DFT results

Na₂S₄O₆·2H₂O (C2, No. 5) was studied in r2SCAN+rVV10, where its unit cell volume equals 459.0 Å³ and its number of atoms in the cell equals 36.
Within r²SCAN, ZnAuGe (F-43m, No. 216) is found to have a volume of the unit cell of 224.3 Å³, a number of formula units Z of 4 and a volume per atom of 18.69 Å³.
beta-CaGe₂ was studied in revTPSS, where its unit cell volume (hexagonal axes) equals 420.2 Å³ and its number of formula units Z equals 6.
Mn₃Ni₂F₁₀ (C2/m, No. 12) was studied in r2SCAN+U, where its unit cell volume equals 370.8 Å³, its number of atoms in the cell equals 30 and its volume per atom equals 12.36 Å³.
diamond-cubic Ge (Fd-3m) was studied in BLYP, where its unit-cell volume equals 205.6 Å³ and its number of atoms in the cell equals 8.
Sn₄Al₂O₁₁ (P-1, No. 2) was studied in SevenNet-l3i5+D3(BJ) (machine-learned potential), where its unit-cell volume equals 216.0 Å³ and its number of atoms in the cell equals 17.
Ta8V (I4/mmm) was studied in PET-OMat-S (machine-learned potential), where its volume of the conventional unit cell (Z = 2) equals 320.3 Å³.
PtRuMoTi (Ama2, No. 40) was studied in PBEsol, where its volume of the conventional unit cell equals 236.6 Å³ and its number of atoms in the cell equals 16.
In₄Pt₄CdMg₃ (P-43m, No. 215) was studied in r²SCAN, where its unit cell volume (12 atoms) equals 254.7 Å³.
Within r²SCAN, Ni₆NbSc (Pmm2, No. 25) is found to have a unit-cell volume (8 atoms) of 98.08 Å³.
CuHfAs2 (R-3m) was studied in BEEF-vdW, where its unit cell volume (hexagonal axes, Z = 3) equals 231.5 Å³ and its volume per atom equals 19.29 Å³.
CdAg₂GeTe₄ (I-4, No. 82) was studied in HSE06+D3, where its unit-cell volume (Z = 2) equals 490.1 Å³ and its volume per atom equals 30.63 Å³.
Within r²SCAN, Au₈Sc₆LaBaGe₈ (P3, No. 143) is found to have a unit cell volume of 1472 Å³ and a number of formula units Z of 3.
Within PET-OMat-S (machine-learned potential), Cu₂SrO₃ (Cmmm, No. 65) is found to have a unit cell volume of 163.9 Å³, a number of atoms in the cell of 12 and a volume per atom of 13.66 Å³.
Within EAM (force field), Ag₂Pt₅Pd (Immm, No. 71) is found to have a unit cell volume (16 atoms) of 240.2 Å³ and a volume per atom of 15.01 Å³.
Be2SrAs2 (P-3m1) was studied in HSE12, where its unit-cell volume equals 94.58 Å³ and its number of atoms in the cell equals 5.
Within PBE, InAgYNa (P4mm, No. 99) is found to have a unit cell volume (Z = 1) of 101.7 Å³.
Rh₃CoO₆ (R3, No. 146) was studied in r²SCAN, where its unit-cell volume (hexagonal axes) equals 300.9 Å³ and its number of formula units Z equals 3.
Within GFN1-xTB (tight binding), W₃S₂Se₄ (P3m1, No. 156) (remark: doubtful: it relaxed to a cell whose proportions differ from the given one's by over 8%) is found to have a unit cell volume of 168.0 Å³, a number of formula units Z of 1 and a volume per atom of 18.67 Å³.
Within r²SCAN, Pd₄NiScH₄ (Cmmm, No. 65) is found to have a volume of the conventional unit cell of 199.0 Å³ and a number of formula units Z of 2.
Within PBE+D3(BJ), berndtite (SnS₂) (P-3m1, No. 164) is found to have a cell volume of 67.67 Å³, a number of formula units Z of 1 and a volume per atom of 22.56 Å³.
CaAgSb (Pnma) was studied in SevenNet-l3i5 (machine-learned potential), where its cell volume V equals 306.0 Å³, its number of formula units Z equals 4 and its volume per atom equals 25.50 Å³.
Within r²SCAN, Mo2CoB2 (P4/mbm) is found to have a unit cell volume (10 atoms) of 103.1 Å³ and a volume per atom of 10.31 Å³.
TiZr₅N₂ (C2, No. 5) was studied in r²SCAN, where its unit cell volume equals 281.0 Å³, its number of formula units Z equals 2 and its volume per atom equals 17.56 Å³.
CS₂ (Pbcn, No. 60) was studied in LDA, where its conventional cell volume (Z = 4) equals 268.7 Å³.
Within r²SCAN, Al₈Cu₄Sr (I4/mmm, No. 139) is found to have a conventional cell volume of 403.3 Å³ and a number of atoms in the cell of 26.
Within r²SCAN, ThCo2Zn2 (I4/mmm) is found to have a cell volume (10 atoms) of 166.6 Å³.
Within HISS, TiW2NbC2 (Pm) is found to have a unit-cell volume of 75.45 Å³ and a number of atoms in the cell of 6.
Mn₈Sr₈O₂₁ (P2/m, No. 10) was studied in r2SCANh, where its unit-cell volume (37 atoms) equals 447.0 Å³.
Fe₂O₃ (Imma, No. 74) was studied in HSE06, where its volume of the unit cell (Z = 16) equals 874.4 Å³.
Within HSE06, MgCuPd2 (P4/mmm) is found to have a unit cell volume (4 atoms) of 57.68 Å³ and a volume per atom of 14.42 Å³.
Cd₂ZnMg₃O₆ (Pm, No. 6) was studied in PBEsol, where its volume of the unit cell (Z = 1) equals 158.5 Å³.